First-principles data

Compound & Symmetry & System & Theory & Remark & Result & observed \\
\hline
BaNiRhZn & R3m & - & r2SCAN & - & density of electronic states at ε_F 0.55 per eV per atom & - \\
Cu2OSe & I-42d & - & PET-OMat-S (machine-learned potential) & - & lowest ω_opt(Γ) (< 0 if imaginary) 33.05 cm⁻¹ & - \\
Ca2AgO3 & C2/m & - & r2SCAN & - & convex hull distance ΔE_hull 39 meV/atom; cohesion energy 4.78 eV per atom; calculated density 4.85 g/cc & - \\
Zn2Fe3RhO8 & R-3m & - & r2SCAN+U & - & ΔH_f -1.60 eV per atom & - \\
BaSr4Au2O8 & I4/mmm & - & r2SCAN & - & electron DOS mass m_de 0.60 m0; effective DOS N_c (T = 300 K) 1.2e+19 cm^-3; spacing of the two lowest CBs 1.28 eV; hole effective mass 1.7 m0; valence band DOS mass 1.8 m0; effective density of states in the valence band at 300 K 5.8e+19 cm^-3 & - \\
TaPd8Au2 & C2/m & - & r2SCAN & - & second-order elastic constant C46 -3.5 GPa & - \\
Li3Hf2Zr2Ni4In3Pb & Cm & temperature: 300, bands: hse06, carriers: electrons, doping: 19 & AMSET without the carriers' screening of phonons (r2SCAN's bands fitted to HSE06's, with spin-orbit coupling) & - & electron mobility at 300 K (AMSET) 145 cm2/V·s; electron drift mobility along the second-best axis at T = 300 K from AMSET 164 cm2/V·s; fraction of electron scattering due to polar phonons in the pure crystal at 300 K 97 %; electron POP scattering rate at 300 K (undoped crystal) 17.7 per ps; electron drift mobility μ computed using AMSET at a carrier density of 10¹⁹ cm⁻³ and 300 K 96 cm2/V·s; AMSET n-type conductivity at 300 K for n = 10¹⁹ cm⁻³ 154 S/cm & - \\
VIr4Pd3 & I4/mmm & lattice fixed to that of VIr4Ni3 & PBEsol & - & C33 693.0 GPa; C44 296.1 GPa; ν_H 0.310; longitudinal sound speed in the polycrystalline material 6.447 km s⁻¹; shear sound speed (polycrystalline) 3.384 km s⁻¹; Debye temperature (elastic) 484.9 K & - \\
silica & I-42d & under uniaxial strain of +3% in the [110] direction, other dimensions fixed & HISS & - & calculated electronic band gap 8.36 eV & unstrained SiO2 (amorphous, fused silica): band gap = 9.0 eV (298 K) \\
CaIn2TiO6 & R3 & - & PBEsol & - & cell volume per atom 12.4 Å³/atom & - \\
Sc2CoIr & P4/mmm & - & r2SCAN & - & N_3d(E_F) of Sc in states/(eV·Sc atom) 0.18; N_3d(E_F) of Co in states/(eV·Co atom) 0.11; N_5d(E_F) of Ir in states/(eV·Ir atom) 0.12 & - \\
rocksalt tin antimonide & - & - & r2SCAN & - & compression modulus 58 GPa & - \\
Ba6Sn2N & P2_1/c & - & r2SCAN shifted to the HSE06 gap & - & RI (long-wavelength limit) 4.01; high-frequency dielectric constant ε_∞ 16.1; n at 589 nm 2.90; birefringence Δn at long wavelengths 0.050; Δn at 589 nm 0.150; direct absorption onset at α = 1 μm⁻¹ 0.51 eV & - \\
SrPTe3 & P2_1/c & tellurium vacancy defect (v_Te), lattice site 4e (0.12, 0.19, 0.95), growth environment where the defect forms most readily & r2SCAN+rVV10 with HSE06 band edges & further charges may be stable & defect formation energy at mid-gap 0.63 eV & - \\
BaMgPd2Zn2 & P-3m1 & - & r2SCAN & - & density of electronic states at ε_F 0.44 per eV per atom & - \\
Ti4C & R-3m & - & r2SCAN & - & ρλ figure of merit along the worst transport axis 25.1 ×10⁻¹⁶ Ω m² & - \\
Mg4Ag3 & I4/mmm & (103) surface, ending in half a plane of Ag over Mg, Mg, Ag and Ag & r2SCAN & - & γ_surf 1.08 J/m² & - \\
CaMg2SnCl8 & P2/m & - & r2SCAN+rVV10 & - & average electron effective mass 2.10 m0 & - \\
Y2RhCoC & P4/mmm & - & PBEsol & - & density of states N(E) averaged over approximately E_F ± 0.4 eV 0.644 states/eV per atom & - \\
Mn2FeCo & I4/mmm & - & PBEsol+DMFT & - & maximum long-time d-shell magnetic moment in the paramagnetic phase 0.831 Bohr magnetons; maximum equal-time d-shell moment 2.204 Bohr magnetons; quasiparticle mass enhancement 1.929 & - \\
Mn2GeO4 & Pbam & - & r2SCAN+U & - & electric field gradient V_zz at Mn -3.86 ×10²¹ V/m²; EFG asymmetry parameter η at the Mn site 0.22; absolute value of eQV_zz/h at the manganese nucleus 30.8 MHz; frequency of the uppermost Mn NQR line 9.16 MHz; electric field gradient V_zz at Ge -6.70 ×10²¹ V/m²; EFG asymmetry parameter η at the Ge site 0.65 & - \\
Mg3Ir2In & Cmmm & - & r2SCAN & - & imaginary part of the interband dielectric function at 0.5 eV 71; imaginary part of the interband dielectric function at 0.75 eV 56; imaginary part of the interband dielectric function at 1 eV 42; imaginary part of the interband dielectric function at 1.25 eV 28; imaginary part of the interband dielectric function at 1.5 eV 21; imaginary part of the interband dielectric function at 2 eV 14 & - \\
Ca4ZnCuO6 & C2/m & - & r2SCAN & - & lowest ω_opt(Γ) (< 0 if imaginary) 65.10 cm⁻¹ & - \\
AgMg2AlSe4 & I-42m & antisite aluminum on the magnesium sublattice (Al_Mg) & r2SCAN+rVV10 with HSE06 band edges & - & charge-state transition level (0/+1) referenced to the VBM 2.86 eV; charge-state transition level (0/+1) under the CBM 0.05 eV; charge-state transition level (−1/0) referenced to the VBM 2.90 eV; charge-state transition level (−1/0) under the CBM 0.01 eV & - \\